{"formula": "Na2InBiI6", "sg": "R3", "case": "+0.5% isotropic strain within the (0001) plane", "xc": "PBEsol", "remark": "doubtful", "me* [m_0]": 0.54}
{"formula": "VPd6Au2", "sg": "C2/m", "xc": "HSE06", "density of states N(E) averaged over approximately EF ± 0.2 eV [states/eV per atom]": 0.288, "spin polarisation near the Fermi level [%]": 2.75, "largest local magnetic moment (spin contribution) [Bohr magnetons]": 1.955}
{"formula": "γ-FeO(OH)", "sg": "Cmc21", "case": "at 300 K", "xc": "r2SCAN+U+rVV10", "50% thermal conductivity accumulation frequency [cm^-1]": 76, "90% thermal conductivity accumulation frequency [cm^-1]": 232}
{"formula": "C12H26Cl2N2O2", "sg": "P-1", "xc": "r2SCAN+rVV10 shifted to the HSE06 gap", "n(589 nm) at 19° from c": 1.63, "index of refraction at 589 nm along a principal axis tilted 29° from a": 1.63, "RI at 589 nm (vibration direction 9° from b)": 1.65}
{"formula": "Rb6ReP4", "sg": "P63mc", "xc": "HSE06", "calculated VBM–CBM gap [eV]": 0.00}
{"formula": "C51H33Cl3O4S4", "sg": "P1", "case": "at 2 GPa", "xc": "LDA", "me* [m_0]": 4.64}
{"formula": "La(0001) (P63/mmc)/GeTe(111) (Fm-3m) interface", "xc": "r2SCAN+rVV10", "shortest interatomic distance across the interface [Å]": 2.75, "interfacial dipole [eV]": -0.99}
{"formula": "Y3MgSn2", "sg": "P312", "xc": "r2SCAN", "largest site-resolved magnetic moment [Bohr magnetons]": 0.37, "magnetic polarization J [T]": 0.08, "Fermi-level spin polarization magnitude [%]": 25, "FM stabilisation energy against the most favourable competing order [meV per magnetic atom]": 25}